Calculated properties

We ran HSE06 on Y2IrCu3 in R-3m, rhombohedral (lattice parameters set to Y2IrNi3 values) and found that its calculated energy gap is 0.00 eV.
When stannite Cu2CdSiTe4 is calculated with HSE06, the calculated energy gap is 1.32 eV.
We ran rev-vdW-DF2 on Ni3Pd3Cd2 in P-6m2, hexagonal (m/n superlattice, m = 1, n = 1) and found that its calculated energy gap is 0.00 eV.
When Cs2TaCl6 in P-3m1, trigonal (lattice parameters set to Cs2TaBr6 values) is calculated with LDA, the calculated energy gap is 0.00 eV.